Computed values

[r²SCAN] rhombohedral Ru₅Co intermetallic in R32, neutral O in an interstitial position (Oᵢ), 24-atom cell, Ru-rich (remark: doubtful: it includes the strain energy of another functional's geometry): energy of formation = 1.3 eV